DFT results

When C on P's site in luzonite-type InGa3P4 [P-43m] is calculated with r2SCAN with HSE06 band edges, the (1-/0) charge transition level above the VBM is 0.06 eV and the (1-/0) charge transition level below the CBM is 1.99 eV.

When AgCu2SbS4 [I-42m] is calculated with DFT (r2SCAN), the ZPE-induced relative change in equilibrium volume is 0.61 % of volume, the V(300 K) is 21.08 Å^3/atom, the crystal density (300 K) is 4.78 g/cc, the static bulk modulus is 70 GPa, the 0 K bulk modulus is 68 GPa and the 300 K bulk modulus is 66 GPa.

We ran DFT (r2SCAN) on Mg$_3$Y$_6$Cu$_2$Ni [Cmmm] (-1% isotropic strain within the (010) plane) and found that its longest Ni bond length in the first coordination shell is 2.944 angstrom and its out-of-plane strain normal to (010) is 0.921 %.

When Sr$_4$Rh$_3$Zn [Pmm2] is calculated with DFT (r2SCAN), the elastic stiffness constant C$_{44}$ is 24.3 GPa, the elastic stiffness constant C$_{55}$ is 17.9 GPa and the elastic stiffness constant C$_{66}$ is 17.9 GPa.

When Ca$_2$MnTa$_2$O$_8$ [C2/c] is calculated with r2SCAN+U, the size of the spin moment per manganese atom with spin-orbit interaction included is 4.22 μB.

We ran DFT (r2SCAN) on ScRu$_2$Ga$_2$ [P4/mbm] and found that its cell volume per atom is 15.1 Å^3/atom.

When Mg$_2$TiSiN$_4$ [Pmn2$_1$] (+0.5% isotropic strain within the (001) plane) is calculated with LAK, the calculated E$_g$ is 3.33 eV.

We ran Meep, on r2SCAN on Ba3RhZn2 [Cmcm] and found that its polarization extinction ratio (PER) of the wire grid at 193 nm is 5.2 dB and its pass-axis transmittance of the wire grid at 193 nm is 18 %.

We ran r2SCAN+U on Li$_3$MnFeO$_6$ [C2] and found that its magnetization M is 0.00 Bohr magnetons per atom.

When a bromine substitutional on sulfur (BrS) (site 9 of 9) in Sn$_4$PtS$_9$Se [Cm] (doped with 5.56% bromine) is calculated with r2SCAN+D3(BJ), the cell parameter a is 22.14 angstrom, the lattice constant b is 3.689 angstrom, the c is 8.798 angstrom, the average distance from the dopant site to its 3 nearest neighbors is 2.861 angstrom and the relative change in volume per atom is 2.349 %.

We ran DFT-PBEsol on NaLi2PBr6 [R-3] and found that its cell volume per atom is 25.8 Å^3/atom.

We ran r2SCAN+U on the (0001) surface of MnPtF6 [R-3] (ending in half a plane of Mn over 3 F) and found that its outward displacement of the outermost Mn atoms relative to the slab centre is -1.87 angstrom.

We ran DFT (r2SCAN) on Ti$_3$Rh$_2$Pd$_2$ [C2/m] and found that its ΔE$_f$ is -0.69 eV per atom.

We ran r2SCAN+rVV10 with HSE06 band edges on trigonal ZrS$_2$(0001) deposited on tetragonal AgAlS$_2$(101), fit 2 and found that its E$_v$(ZrS$_2$) - E$_v$(AgAlS$_2$) is -0.705 eV and its E$_c$(ZrS$_2$) - E$_c$(AgAlS$_2$) is -2.23 eV.

We ran DFT (r2SCAN) on Pt$_{12}$Al$_3$Sb [P4/mmm] and found that its absorption cross section per unit volume of a small sphere in water from 400 to 700 nm is 8.9 μm²/μm³ and its absorption cross section per unit volume of a small sphere in water from 700 to 1350 nm is 2.3 μm²/μm³.

We ran DFT (r2SCAN) on MgMoN$_2$ [P6$_3$/mmc] (under uniaxial strain of +2% in the [0001] direction) and found that its lowest ω$_{opt}$(Γ) (< 0 if imaginary) is 117.0 cm⁻¹, its κ$_l$,avg (300 K) is 48.90 W/mK, its phonon thermal conductivity κ$_{ph}$ in the plane normal to c at room temperature is 60.24 W/mK, its c-axis κ$_{lat}$ at room temperature is 26.22 W/mK and its mean phonon thermal conductivity κ$_{ph}$ at room temperature, excluding phonon-isotope scattering is 58.61 W/mK.

We ran derived from HSE06, and from the study of self-trapping (r2SCAN, with the carrier's self-interaction removed) on NaBa$_3$NbO$_6$ [R-3c] and found that its calculated band gap minus the self-trapped hole level depth is 2.72 eV.

We ran r2SCAN+rVV10 and r2SCAN on BaAgAuGeSe$_4$ [C2] and found that its effective e$_{33}$ along the optimum direction is 0.21 C/m², its highest longitudinal piezoelectric charge constant d is 14.7 pC/N, its magnitude of the hydrostatic piezoelectric coefficient d$_h$ is 0.9 pC/N, its maximum longitudinal piezoelectric voltage coefficient is 120 mV m/N, its highest electromechanical coupling constant K² (thickness mode) is 0.9 % and its highest transverse thin-film piezoelectric coefficient e$_{31}$,f is 0.35 C/m².

We ran r2SCAN+rVV10 on Ag$_2$HgSiTe$_2$Se$_2$ [Fmm2] and found that its elastic stiffness constant C$_{44}$ is 13.9 GPa, its elastic stiffness constant C$_{55}$ is 20.3 GPa and its elastic stiffness constant C$_{66}$ is 8.7 GPa.

We ran r2SCAN+rVV10 on the (0 1 0) surface of TaTe$_5$ [Cmcm] (top layer 2 Te, then Te) and found that its work of cleavage is 19.0 meV/Å² and its average surface stress (f$_{xx}$ + f$_{yy}$)/2 (positive in tension) is -0.1 N/m.

When a neutral chromium monovacancy (VCr) in CrPt$_2$Pd [P4/mmm] (32-site supercell) is calculated with AM05, the N(E) within ~0.4 eV of E$_F$ is 1.210 states/eV per atom, the spin polarization near E$_F$ is 47.64 %, the total spin moment per cell is 16.68 μB and the largest atomic spin magnetic moment is 2.638 μB.

When In5AlP4As2 [P3m1] (+2.4% biaxial strain in the (0001) plane, other dimensions held) is calculated with GFN1-xTB (tight binding) (remark: without LO-TO splitting), the highest optical phonon frequency at Γ is 387 cm⁻¹.

When Sr2PtSi3 [P6/mmm] is calculated with DFT (r2SCAN), the free-carrier plasma energy without interband screening is 3.14 eV, the minimum Drude plasma frequency over polarization directions is 2.54 eV, the energy of the lowest plasmon mode is 13.52 eV, the solar absorptivity of the opaque material is 56 %, the visible light transmittance of a 10 nm film is 42 % and the hyperbolic window width is 0.00 eV.

We ran r2SCAN+rVV10 on LiBBr4 [P-42c] and found that its mean Bader charge on lithium atoms is 0.89 e, its mean Bader charge on boron atoms is 1.52 e and its mean Bader charge on bromine atoms is -0.60 e.